Simulation summary

LiAl(CN2)2 (Pbcn)
functional: HSE06
computed min. direct gap: 4.85 eV
computed band gap including spin-orbit coupling: 4.83 eV

CaPtF6 (R-3)
functional: GW (G0W0@r²SCAN)
computed min. direct gap: 7.10 eV
Z factor at the valence band edge: 0.80
quasiparticle renormalization factor Z at the CBM: 0.82
computed band gap including spin-orbit coupling: 6.85 eV
computed minimum vertical band gap in the presence of SOC: 6.91 eV

Cr3TeI6Br (P3m1)
functional: r²SCAN+U+rVV10
computed min. direct gap: 1.08 eV
computed band gap including spin-orbit coupling: 0.58 eV

RbWO2F3 (Imma)
functional: HSE06
computed min. direct gap: 5.81 eV
computed band gap including spin-orbit coupling: 5.65 eV
computed minimum vertical band gap in the presence of SOC: 5.67 eV

Ca3GaN3 (P21/c)
functional: HSE06
computed min. direct gap: 3.37 eV
computed band gap including spin-orbit coupling: 3.36 eV

BGO (Bi4Ge3O12)
functional: GW (G0W0@r²SCAN)
computed min. direct gap: 5.67 eV
Z factor at the valence band edge: 0.78
quasiparticle renormalization factor Z at the CBM: 0.83
computed band gap including spin-orbit coupling: 5.17 eV
computed minimum vertical band gap in the presence of SOC: 5.22 eV
measured: band gap = 4.1 eV (eulytite, 298 K, approximate value), band gap = 4.1 eV (eulytite, 298 K, approximate)

MgIn2IrO6 (R3)
functional: HSE06
computed min. direct gap: 1.65 eV

Ra3Os2O9 (R-3m)
functional: HSE06
computed min. direct gap: 1.09 eV

RbBiCoCl6 (C2)
functional: HSE06
computed min. direct gap: 4.09 eV
computed band gap including spin-orbit coupling: 3.93 eV

C20H22N2O10S2Zn (C2/m)
functional: r²SCAN+rVV10
computed min. direct gap: 3.02 eV

CaTi2O4 (Pmmn)
functional: r²SCAN+U
computed min. direct gap: 1.30 eV

Ca3SiBr2 (Immm)
functional: HSE06
computed min. direct gap: 0.76 eV